DFT results

When Cu2TeCl [P4mm] is calculated with r²SCAN+rVV10, the cell volume V (4 atoms) is 85.84 Å³.
When Sr2SnF8 [C2/m] is calculated with HSE06 hybrid DFT, the cell volume V is 352.7 Å³ and the number of formula units Z is 2.
When Pd5Pt3Ge4Si4 [Cm] is calculated with GGA-PBE, the cell volume V is 510.7 Å³ and the number of formula units Z is 2.
When perovskite gadolinium scandium oxide is calculated with vdW-DF-cx, the cell volume V is 247.6 Å³ and the number of formula units Z is 4.
We ran PET-OMAD-S (machine-learned potential) on PtAu [Pmma] and found that its cell volume V (Z = 2) is 63.85 Å³.
When dipotassium hexafluoronickelate (K2NiF6) [Fm-3m] is calculated with TPSS, the cell volume V is 562.7 Å³ and the number of atoms in the cell is 36.
When L12 PdAu3 is calculated with r2SCAN meta-GGA, the cell volume V is 67.28 Å³ and the number of formula units Z is 1.
When InAl2P2Sb [P3m1] is calculated with GGA-PBEsol, the cell volume V is 146.9 Å³, the number of atoms in the cell is 6 and the volume per atom is 24.48 Å³.
When Mo3SnSe8 [P-6m2] is calculated with GFN1-xTB (tight binding) (remark: doubtful: it relaxed to a cell whose proportions differ from the given one's by over 8%), the cell volume V (12 atoms) is 239.0 Å³.
When Pd3Hf [Pm-3m] is calculated with GGA-PBEsol, the cell volume V is 61.65 Å³, the number of atoms in the cell is 4 and the volume per atom is 15.41 Å³.
We ran HSE06 hybrid DFT on CsKZn2As2 [P-3m1] and found that its cell volume V is 174.1 Å³, its number of formula units Z is 1 and its volume per atom is 29.02 Å³.
We ran GGA-PBEsol on Mg2Cu [Fddd] and found that its cell volume V (Z = 16) is 845.7 Å³ and its volume per atom is 17.62 Å³.
When Ag3B2 [P21/c] is calculated with r2SCAN meta-GGA, the cell volume V (Z = 16) is 1057 Å³ and the volume per atom is 13.21 Å³.
We ran r2SCAN meta-GGA on ErOsB2 [Pnma] and found that its cell volume V (16 atoms) is 194.6 Å³ and its volume per atom is 12.16 Å³.
When CeFeNiSi [Cmcm] is calculated with GGA-PBE, the cell volume V is 261.1 Å³, the number of atoms in the cell is 16 and the volume per atom is 16.32 Å³.
When Lu4NO3 [Pm-3m] is calculated with SevenNet-l3i5 (machine-learned potential), the cell volume V is 102.1 Å³, the number of formula units Z is 1 and the volume per atom is 12.77 Å³.
We ran r2SCAN meta-GGA on beryllium telluride (BeTe) [F-43m] and found that its cell volume V (Z = 4) is 181.3 Å³ and its volume per atom is 22.66 Å³.
When CrB-type nickel monoboride is calculated with PET-OMat-S (machine-learned potential), the cell volume V is 64.20 Å³, the number of formula units Z is 4 and the volume per atom is 8.024 Å³.
We ran r2SCAN meta-GGA on PaUIr2 [F-43m] and found that its cell volume V (16 atoms) is 291.2 Å³.
When cubic perovskite yttrium monoaluminate [Pm-3m] is calculated with RPBE, the cell volume V (5 atoms) is 52.18 Å³ and the volume per atom is 10.44 Å³.
When LaNiSb [F-43m] is calculated with PET-OMat-S (machine-learned potential), the cell volume V is 289.9 Å³ and the number of atoms in the cell is 12.
When La2Ru2Cd [Immm] is calculated with GGA-PBEsol, the cell volume V (Z = 2) is 221.8 Å³ and the volume per atom is 22.18 Å³.
When AuScF4 [R-3m] is calculated with SevenNet-l3i5 (machine-learned potential), the cell volume V (hexagonal axes, Z = 3) is 249.4 Å³.
We ran HSE12s on Lu2ZnIn [P4/mmm] and found that its cell volume V (Z = 1) is 94.26 Å³ and its volume per atom is 23.57 Å³.
We ran r²SCAN+rVV10 on NbNiCu2 [P4mm] and found that its cell volume V (4 atoms) is 50.68 Å³ and its volume per atom is 12.67 Å³.
We ran r2SCAN meta-GGA on TaZrC [P31m] and found that its cell volume V is 137.5 Å³ and its number of atoms in the cell is 9.
We ran GGA-PBE on La5Pb3I [P6_3/mcm] and found that its cell volume V is 607.7 Å³ and its number of atoms in the cell is 18.
We ran GGA-PBE on Si2CGe [P3m1] and found that its cell volume V is 123.8 Å³, its number of formula units Z is 2 and its volume per atom is 15.48 Å³.
We ran r2SCAN meta-GGA on BiCu8Ga7O16 [P1] and found that its cell volume V is 394.9 Å³ and its number of formula units Z is 1.
When SrMg5P4 [P-3m1] is calculated with r2SCAN meta-GGA, the cell volume V (10 atoms) is 212.9 Å³.
When ScRuNiSn [F-43m] is calculated with GGA-PBEsol, the cell volume V (16 atoms) is 247.0 Å³.
When yttrium oxide iodide (YOI) [R-3m] is calculated with rev-vdW-DF2, the cell volume V (hexagonal axes, Z = 6) is 421.0 Å³ and the volume per atom is 23.39 Å³.